Computed values

According to DFT (r2SCAN), Zn3Al4 (space group C2/m) has a bare conduction-electron plasma energy Ep of 9.59 eV, a lowest principal unscreened plasma frequency of 8.90 eV, a lowest volume plasmon energy Ep of 14.47 eV, a plasmonic FOM (−Re ε/Im ε) at 633 nm of 1.9, a solar absorptance of an opaque sample of 11 % and a daylight transmittance of a 10 nm film of 9 %. According to hybrid DFT (HSE06), Sr2Ag2ZrS5 (space group C2/m) has an optical dielectric constant of 6.56, a refractive index of 2.56, a birefringence δ of 0.264, an electronic zero-frequency reflectivity R(0) of 0.192 and an electronic polarisability of 35.0 Å³ per formula unit. According to r2SCAN+U+rVV10, RbCaMnI5 (space group C2/c) has a size of the spin moment per manganese atom with spin-orbit interaction included of 4.52 μ_B. At the MACE-MPA-0 (machine-learned potential) level, Ag8InGa2 (space group Cm) shows a Hill shear modulus of 15.80 GPa, a Young's modulus E in the Hill approximation of 44.17 GPa, a maximum phonon frequency at Γ (simulation cell) of 137.6 1/cm, an energy of mixing ΔE_mix (reference states: Ag8In3 and Ag8Ga3, both in space group C2/m) of 2.212 meV atom⁻¹, an isotropic Poisson ratio (VRH) of 0.397 and an isotropic aggregate VP of 3.156 km s⁻¹. According to hybrid DFT (HSE06), CsDy(SO4)2 (space group P-3) (remark: 4f levels left out) has a calculated smallest direct band-gap energy Eg,dir of 7.61 eV. According to DFT (r2SCAN), Bi2(SeO3)2(SeO4) (space group C2/c) has a gravimetric heat capacity (T = 300 K) of 0.356 J/(g K). According to DFT (r2SCAN), TiNbC2 (space group R3m) has an a-axis lattice constant of 3.075 Å, a unit cell dimension c of 16.04 Å, a ρ_calc of 6.249 g/cm^3 and a mean nearest-neighbor separation of 2.190 Å. At the DFT (r2SCAN) level, MgPdPtCu (space group Pmmm) shows a ⟨ε2^inter⟩ (800–2500 nm) of 18.